First-principles data

| crystal | symmetry | system | functional | remark | result | measured |
|---|---|---|---|---|---|---|
| Cs2Mn2Cl7 | #65 | - | r²SCAN+U+rVV10 | - | plasma frequency ωp 1.52 eV; rms band velocity at the Fermi level 6.10 ×10⁵ m/s; ρλ 130 ×10⁻¹⁶ Ω m²; lowest Drude plasma frequency 0.02 eV; largest principal value of ωp 2.54 eV; ρ0λ along the best axis 46.7 ×10⁻¹⁶ Ω m² | - |
| RbCd2BO3Br2 | #155 | - | GAM | doubtful: it includes the strain energy of another functional's geometry | ΔEf -1.51 eV/atom | - |
| Al0.9375Ga0.0625As/Si0.0625Ge0.9375 on Si0.0625Ge0.9375(110) | - | - | HSE06+SOC | - | valence-band edge of the first layer above that of the second layer -1.142 eV; calculated band gap of the first layer 1.937 eV; calculated band gap of the second layer 0.782 eV | - |
| Mn(CO3)(SO4) | #11 | - | DFT-HSE06 | - | calculated minimum vertical gap between the valence and conduction bands 2.20 eV | - |
| ZrTiTe4 | #12 | at 3 gigapascals | DFT (LDA) | - | electronic density of states near the Fermi level (within about 0.2 eV) 0.402 states/eV per atom | - |
| NbVAu | P-1 | - | DFT-r2SCAN | - | Nb 4d contribution to N(EF) in states per eV per Nb atom 0.73; V 3d contribution to N(EF) in states per eV per V atom 1.05; Au 5d contribution to N(EF) in states per eV per Au atom 0.12 | - |
| digallium pentatelluride | #87 | uniaxial strain ε = +3% along [100] | DFT-PBEsol | - | E_strain 3.337 meV/atom; σ_uniaxial (tensile > 0) 1.202 GPa | - |
| aluminium monoselenide | #194 | 600 K | r²SCAN+rVV10 | - | a-axis κph within one 100 nm crystallite 9.9 W/m·K; intragranular κ_lat along the b axis (grain size 100 nm) 9.9 W/m·K; intragrain lattice thermal conductivity along c for a grain size of 100 nm 0.59 W/m·K | - |
| Y2HfTi3Ir4 | #21 | +1.6% strain along the [100] axis, no transverse cell relaxation | PET-OMAD-S (machine-learned potential) | - | softest optical mode frequency at q = 0 (negative if unstable) 55.76 1/cm | - |
| Ba5SrCa2 | #63 | - | DFT-r2SCAN | - | Ba 5p electron count per atom (filled states) 6.0; centroid of the occupied Ba 5p PDOS (EF = 0) -14.70 eV | - |
| Li2IrAl2 | R-3m | - | DFT-r2SCAN | - | net magnetization 0.00 Bohr magnetons per atom | - |
| NbV2Al | #139 | - | PET-OMat-S (machine-learned potential) | - | aggregate shear-wave velocity VS 2.776 km s⁻¹; Debye temperature from elastic wave velocities 374.6 K | - |
| Sr2BiGeS5 | #36 | - | r²SCAN+rVV10 | - | elastic tensor component C11 129 GPa; elastic tensor component C12 31.1 GPa; elastic tensor component C13 32.2 GPa; elastic tensor component C22 72.4 GPa; elastic tensor component C23 33.8 GPa; elastic tensor component C33 56.9 GPa | - |
| Ca6Zn5Sn | #71 | - | DFT-PBEsol | - | ΔEf -0.31 eV/atom | - |
| Pd4CuBi | #12 | - | DFT-r2SCAN | - | copper electric field gradient (Vzz) 3.60 ×10²¹ V/m²; electric field gradient asymmetry η at the copper nucleus 0.05; absolute value of the nuclear quadrupole coupling constant of copper 19.2 MHz; highest Cu NQR frequency 9.59 MHz; bismuth electric field gradient (Vzz) 13.5 ×10²¹ V/m²; electric field gradient asymmetry η at the bismuth nucleus 0.87 | - |
| Ba2IrAgN | #123 | - | r²SCAN+rVV10 | - | Fermi-level density of states 0.37 per eV per atom | - |
| Pb3Bi(PO4)3 | #9 | - | vdW-DF-cx | - | ΔEf -1.96 eV/atom | - |
| Hf2NiGeSi | #12 | - | DFT-r2SCAN | - | perceptual lightness L* 76; colour parameter a* -1; b* value 6; CIELAB chroma C* 6 | - |
| glassy Ge30Sb21Se49 | - | - | r²SCAN+rVV10 | a learned potential made the glass | mass density 5.010 g/cm^3; Young's modulus E 25.681 GPa; mean number of nearest neighbours 2.847; mean bond distance 2.547 Å; ΔEf -0.114 eV/atom | - |
| Mg5Pd2Zn | #55 | - | DFT-r2SCAN | - | interband contribution to ε2 at 3 eV 7.4; interband contribution to ε2 at 5 eV 3.1 | - |
| Mg3Al2N4 | #15 | 300 K | DFT-r2SCAN | - | phononic part of the thermal conductivity for heat flow along the crystallographic a axis 8.5 W/m·K; κL,b 8.9 W/m·K; lattice thermal conductivity along [001] 10 W/m·K | - |
| ZnInPS | #160 | - | DFT-r2SCAN | - | electron Fröhlich coupling constant 0.347; polaron binding energy for electrons 13 meV; electron effective mass including polaronic renormalisation 0.16 m₀; Fröhlich polaron coupling constant for holes 0.625; h⁺ polaron binding energy 24 meV; hole polaron effective mass 0.55 m₀ | - |
| FeGe | C2/m | - | DFT-r2SCAN | - | Fe 3d electron count per atom (filled states) 6.8; centroid of the occupied Fe 3d PDOS (EF = 0) -2.87 eV; Ge 4s electron count per atom (filled states) 1.5; centroid of the occupied Ge 4s PDOS (EF = 0) -9.31 eV; Ge 4p electron count per atom (filled states) 2.9; centroid of the occupied Ge 4p PDOS (EF = 0) -4.15 eV | - |
| Immm Sr2PdO3(001) on Cmce LaOS(110) | - | - | r²SCAN+rVV10 | - | work of separation per unit area 0.85 J m⁻²; shortest interfacial contact distance 2.30 Å; interface dipole -0.79 eV | - |
| rock-salt ytterbium(II) selenide | #225 | - | DFT-r2SCAN | - | ΔEf -2.20 eV/atom | formation enthalpy = -443.9 kJ/mol (298 K, mean of second and third law, EuSe thermal functions used, Knudsen weight loss) |
| La6FeSn2S14 | P3 | 119Sn Mössbauer spectrum | DFT-r2SCAN | - | average isomer shift relative to CaSnO3 or SnO2 1.31 mm/s | - |
| Y2NiGa7 | #99 | - | DFT-r2SCAN | - | σ_abs/V for a small spherical nanoparticle in water at λ = 400–700 nm 11 μm²/μm³; σ_abs/V for a small spherical nanoparticle in water at λ = 700–1350 nm 3.7 μm²/μm³ | - |
| Li2VO(SO4)2 | #108 | - | r²SCAN+U shifted to the HSE06 gap | - | direct absorption onset at α = 1 μm⁻¹ 4.76 eV; calculated onset energy in excess of the band gap Eg 0.05 eV; direct absorption onset at α = 10 μm⁻¹ 6.40 eV; direct optical absorption coefficient α at λ = 589 nm 0.00 per μm; ideal solar cell efficiency η (thickness L = 0.5 μm, direct absorption) 0.0 % | - |
| distrontium divanadate | #12 | F_{O} defect, 4i site, fractional coordinates 0.37, 0, 0.71, growth regime where this defect forms most readily | r²SCAN with HSE06 band edges | further charges may be stable | formation energy (EF = Eg/2) 1.06 eV | - |
| Sc6Ge2Se3S | C2/m | - | DFT-r2SCAN | - | Se 4p electron count per atom (filled states) 4.8; centroid of the occupied Se 4p PDOS (EF = 0) -4.71 eV; S 3p electron count per atom (filled states) 4.8; centroid of the occupied S 3p PDOS (EF = 0) -5.39 eV | - |
| manganese(III) arsenate | #9 | - | r²SCAN+U | - | conduction-band density-of-states effective mass 4.8 m₀; effective density of states at the conduction band edge at 300 K 2.6e+20 cm⁻³; CB1–CB2 separation within the CBM spin channel 0.00 eV; spin splitting between the conduction band edges 0.26 eV; mh 2.5 m₀; DOS effective mass m*_DOS (holes) 2.7 m₀ | - |
| UH12C8O6 | #2 | electrons in the conduction band | HSE06+SOC | The electrons are so heavy that they may hop rather than move in bands, which the calculation assumes | Seebeck coefficient at 900 K and a carrier concentration of 1e+18 cm⁻³ -811 μV/K; Seebeck coefficient at 900 K and a carrier concentration of 1e+19 cm⁻³ -612 μV/K; Seebeck coefficient at 900 K and a carrier concentration of 1e+20 cm⁻³ -414 μV/K; Seebeck coefficient at 900 K and a carrier concentration of 1e+21 cm⁻³ -211 μV/K | - |